crystal; symmetry; case; method; result
SnPd6Ti; P4/mmm; -; r²SCAN; "electric field gradient V_zz at Ti 0.45 ×10²¹ V/m²; η_Q(Ti) 0.00; magnitude of e²qQ/h at the Ti site 2.71 MHz; highest NQR transition frequency for Ti 0.580 MHz; electric field gradient V_zz at Sn 1.26 ×10²¹ V/m²; η_Q(Sn) 0.00"
Zn2Sr2As3; C2/m; Si_As center, 4i site at (0.11, 0, 0.96); HSE06; "transition level ε(0/−) measured from the VBM 0.02 eV; transition level ε(0/−) measured down from the CBM 0.64 eV"
TiFePd14; P4/mmm; -; r²SCAN; "electric field gradient V_zz at Ti -1.10 ×10²¹ V/m²; η_Q(Ti) 0.00; magnitude of e²qQ/h at the Ti site 6.56 MHz; highest NQR transition frequency for Ti 1.40 MHz; electric field gradient V_zz at Fe -2.32 ×10²¹ V/m²; η_Q(Fe) 0.00"
(10-11)-oriented Zn4NiZr surface; R3m; -; the study of adsorption in HSE06 (starting from r²SCAN's structures); "HSE06 adsorption energy of H -0.56 eV; HSE06 adsorption energy of S -1.42 eV; HSE06 adsorption energy difference ΔE_H* − ΔE_S* 0.86 eV"
NaNpWO8S; C2; -; HSE06; computed E_gap 3.12 eV
C14H12O8Zn2; I41/a; -; r²SCAN+rVV10 shifted to the HSE06 gap; "n(E ⊥ c) at 589 nm 1.66; n (E ∥ c, λ = 589 nm) 1.70"
MnYTeO6; C2/c; -; HSE06; max abs(m) in Mn atomic spheres 3.35 μ_B
Sc2N; R-3m; -; r²SCAN; "avg. Bader vol. (Sc) 13.2 Å3; avg. Bader vol. (N) 15.2 Å3"